Sn4AgAu2 (R-3m)
functional: PBEsol
density of states within about 0.2 eV of the Fermi energy: 0.398 states/eV per atom

CdCo2P2 (I4/mmm)
functional: LDA
density of states within about 0.2 eV of the Fermi energy: 0.583 states/eV per atom